Compound; Symmetry; System; lab value; Theory; Mean lattice thermal conductivity at 300 K by the Boltzmann equation in a learned potential [W/(m K)]; Lattice thermal conductivity in its best direction at 300 K by the Boltzmann equation in a learned potential [W/(m K)]; Lattice thermal conductivity in its worst direction at 300 K by the Boltzmann equation in a learned potential [W/(m K)]; Ratio of the best direction's lattice thermal conductivity to the worst's at 300 K by the Boltzmann equation in a learned potential; Mean lattice thermal conductivity with one isotope of each element at 300 K by the Boltzmann equation in a learned potential [W/(m K)]; Mean width of the phonons, as a share of their frequency, at 300 K by the Boltzmann equation in a learned potential [%]
Ga₂Se₃; C2/m; temperature: 300; Ga2Se3 (defect zinc blende, F-43m): thermal conductivity = 0.51 W/(m K) (lattice part); Boltzmann equation in PET-MAD, on a structure that the potential relaxed and DFT didn't; 2.40; 3.47; 0.38; 9.12; 2.43; 1.44